DFT results

Crystal  Symmetry  Theory  Result
AgCd2InSe4  #121  HSE06 hybrid DFT  calculated band gap 1.17 eV
AlCuHfS4  #74  r2SCAN meta-GGA  hole mass (along a) 0.64 m_e; hole mass (along c) 0.74 m_e; hole mass (along b) 0.83 m_e